AgAlTe2 (space group I-42d)
functional: HSE06+D3
net magnetization: 0.0 μ_B/atom

GdHgAsO (space group P4/nmm)
functional: r2SCAN
net magnetization: 1.8 μ_B/atom